{"formula": "Al3In3P2Sb4", "sg": "P3m1, No. 156", "xc": "HISS", "volume [A^3/atom]": 28.5}